First-principles data

Ta₂MnVPt₄ (space group Cmmm, No. 65) was studied in PBEsol, where its unit cell volume equals 236.2 Å³ and its number of atoms in the cell equals 16. K₂NaOsO₆ (space group Imm2, No. 44) was studied in r2SCAN, where its unit cell volume (20 atoms) equals 289.4 Å³. Within r2SCAN+D3(BJ), InAlSe₂Te (space group Cm, No. 8) is found to have a unit cell volume of 260.2 Å³ and a number of atoms in the cell of 10. cuprous aluminate (CuAlO₂) (space group R3̄m, No. 166) was studied in AM05, where its unit cell volume (hexagonal axes) equals 111.2 Å³ and its number of formula units Z equals 3. Within r2SCAN, Mg₄RhAg (space group P4/mmm, No. 123) is found to have a unit cell volume of 107.8 Å³ and a number of atoms in the cell of 6. bct silicon (space group I4/mmm, No. 139) was studied in SCC-DFTB (tight binding), where its unit cell volume equals 172.7 Å³ and its number of atoms in the cell equals 8. B₅N₂As₂Sb (space group R3m, No. 160) was studied in r2SCAN, where its unit cell volume (hexagonal axes) equals 346.9 Å³ and its number of atoms in the cell equals 30. MgB12H9 (space group C2/m) was studied in r2SCAN, where its unit cell volume (88 atoms) equals 806.1 Å³. Sc₂YAlSi₄O₁₄ (space group C2, No. 5) was studied in PBE, where its unit cell volume (Z = 2) equals 512.7 Å³. Sr2Rh3Sn (space group R-3m) was studied in r2SCAN, where its unit cell volume (hexagonal axes, 18 atoms) equals 370.6 Å³. Within PBEsol, Sc3Co2Ag3 (space group P-62m) is found to have a unit cell volume of 132.5 Å³ and a number of atoms in the cell of 8. BaSrHfZrO₆ (space group P2/m, No. 10) was studied in SCAN, where its unit cell volume (10 atoms) equals 142.1 Å³. Ba₂ZrSnO₆ (space group Fm3̄m, No. 225) was studied in r2SCAN, where its unit cell volume equals 578.3 Å³ and its number of formula units Z equals 4. Within r2SCAN+rVV10, HfSbSiSe₆ (space group C2/m, No. 12) is found to have a unit cell volume (Z = 8) of 1948 Å³. Within PBEsol, BiNbO4 (space group Cmc21) is found to have a unit cell volume of 329.4 Å³ and a number of formula units Z of 4. MnRhBi₂Sb (space group Cmmm, No. 65) was studied in r2SCAN+rVV10, where its unit cell volume (Z = 4) equals 483.4 Å³ and its volume per atom equals 24.17 Å³. Li₂SiN₂ (space group I4̄2d, No. 122) was studied in r2SCAN, where its unit cell volume (Z = 4) equals 184.0 Å³ and its volume per atom equals 9.200 Å³. Within BEEF-vdW, gamma-Cu₃Sn is found to have a unit cell volume (16 atoms) of 240.9 Å³. Within r2SCAN, Tl (space group P63/mmc) is found to have a unit cell volume of 60.20 Å³ and a number of atoms in the cell of 2. Within OFR2, YRhC₂ (space group Amm2, No. 38) is found to have a unit cell volume of 105.1 Å³, a number of formula units Z of 2 and a volume per atom of 13.14 Å³. In₃PAs₂ (space group Imm2, No. 44) was studied in SevenNet-l3i5 (machine-learned potential), where its unit cell volume (Z = 2) equals 343.1 Å³ and its volume per atom equals 28.59 Å³. GaInAsSb (space group Pmm2, No. 25) was studied in PBE+D3, where its unit cell volume equals 116.6 Å³, its number of atoms in the cell equals 4 and its volume per atom equals 29.15 Å³. Within rVV10, Hg4Te3Se (space group Pm) is found to have a unit cell volume of 264.0 Å³ and a number of formula units Z of 1. Within HSEsol, YNi4Sn (space group Cmmm) is found to have a unit cell volume of 174.7 Å³ and a number of formula units Z of 2.